Al$_4$InZn$_3$Ba$_2$ in P-4m2 by r2SCAN → worst-axis resistivity scaling figure of merit ρ$_0$ × λ 29.1 ×10⁻¹⁶ Ω m²
Ho2CuB4O10 in P2_1/c by r²SCAN+U → average Ho Bader charge 2.26 e, average Cu Bader charge 1.23 e, average B Bader charge 2.43 e, average O Bader charge -1.55 e
Pt$_2$PdSrO$_6$ in Cmmm, holes by r²SCAN + spin-orbit coupling (remark: The undoped crystal's own electrons and holes change the coefficient by 10 μV/K or more up to 10¹⁸ per cm³ at 300 K, up to 10²⁰ at 600 K and up to 10²⁰ at 900 K, and the second set's often at heavier doping and lower temperature too. Those values hang on the gap, and on giving electrons and holes the same relaxation time. r2SCAN usually makes a gap too narrow. HSE06 gives these bands a gap of 1.67 eV) → Seebeck coefficient S at T = 600 K and doping concentration 1e+18 cm⁻³ 60 uV/K, Seebeck coefficient S at T = 600 K and doping concentration 1e+19 cm⁻³ 229 uV/K, Seebeck coefficient S at T = 600 K and doping concentration 1e+20 cm⁻³ 368 uV/K, Seebeck coefficient S at T = 600 K and doping concentration 1e+21 cm⁻³ 184 uV/K
LaPtCuGa5 in Imm2 by r2SCAN → width of the energy range where the principal components of Re ε differ in sign 0.00 eV, mean imaginary dielectric constant ε₂ due to interband transitions at wavelengths of 800 to 2500 nm 43
AlIn$_2$N$_3$ in Cmc2$_1$, interstitial C by r2SCAN (remark: may include the filling of a band) → E$_b$ of one added C atom -4.70 eV
Y$_6$O$_3$N$_2$ in C2/m by r2SCAN → formation energy per atom -2.42 eV atom⁻¹
NiSi(001)/Si(001) junction with Sc replacing Ni at the interface, 1.12 × 10¹⁴ atoms per square centimeter by HSE06 (remark: another sort of site lies lower; a nearly equal site gives another shift; an idealized interface; the same calculation in r2SCAN failed its lab check) → electron Schottky barrier height shift, doped minus undoped -0.28 eV
Au$_3$Y$_2$Si in Pmm2, +0.5% biaxial strain parallel to (100) by r2SCAN → mean density of states in a window of roughly ±0.2 eV centred on E$_F$ 0.414 states/eV per atom, mean in-plane normal stress in the tension-positive convention 1.324 GPa
Co$_3$Mn$_4$ in R-3 by r2SCAN → Mn–Co nearest-neighbor distance 2.45 angstrom, NN Mn–Mn separation 2.49 angstrom
AlNi$_3$Ca$_2$As$_4$ in P-4m2 by r2SCAN → occupation n_3d per Ni atom 8.9, band center ε_3d − E$_F$ of occupied Ni states -2.10 eV, occupation n_3p per Al atom 2.1, occupation n_4s per As atom 1.7, band center ε_4s − E$_F$ of occupied As states -11.94 eV, occupation n_4p per As atom 4.0
Bi$_2$Ga$_2$Y$_5$ in Cmce by r²SCAN+rVV10 → total magnetic moment per atom 0.11 Bohr magnetons per atom
AlInZnS$_4$ in I-4 by r2SCAN → peak center of the strongest Raman line 212 cm^-1, percentage contribution of the strongest mode to the total integrated Raman intensity 44, Raman scattering efficiency S of the strongest mode 880 ×10⁻⁹ per cm per sr, sum of the scattering efficiencies of all Raman lines 2000 ×10⁻⁹ per cm per sr, average electronic contribution to the dielectric constant 5.12
cubic BaF$_2$(110)/orthorhombic RuSb$_2$(110) heterointerface by r²SCAN+rVV10 with HSE06 band edges → E$_v$(BaF$_2$) - E$_v$(RuSb$_2$) -4.58 eV, E$_c$(BaF$_2$) - E$_c$(RuSb$_2$) 3.73 eV
Co$_5$La$_{12}$Sb in Immm by r2SCAN → Drude plasma energy ħΩ_p 1.83 eV, Fermi velocity v$_F$ (rms) 2.10 ×10⁵ m/s, ρλ 33.7 ×10⁻¹⁶ Ω m², minimum plasma frequency 1.49 eV, highest plasma frequency ω$_p$ in any direction 2.04 eV, ρ$_{0λ}$ along the best axis 27.3 ×10⁻¹⁶ Ω m²
LaScMgSn2 in I-4m2 by r2SCAN → mean Bader basin volume V$_{Bader}$ of La 26.8 Å3, mean Bader basin volume V$_{Bader}$ of Sc 14.3 Å3, mean Bader basin volume V$_{Bader}$ of Mg 7.9 Å3, mean Bader basin volume V$_{Bader}$ of Sn 43.4 Å3
Ti3Pt2NiSi3 in P3m1 by LAK → electron band mass 2.12 m0